OFR2 gives CrSi2 (P4/mmm) (remark: not the ground state) a unit cell volume (Z = 1) of 40.31 Å³.

r2SCAN meta-GGA predicts that BaSr5As3 (P-1) has a conventional cell volume of 2598 Å³ and a number of formula units Z of 8.

HSE06 hybrid DFT gives CdHgZn5O7 (R3m) a volume of the unit cell (hexagonal axes, Z = 3) of 553.3 Å³ and a volume per atom of 13.17 Å³.

r²SCAN+rVV10 gives Cu2KS2 (P-3m1) a unit cell volume of 94.25 Å³, a number of formula units Z of 1 and a volume per atom of 18.85 Å³.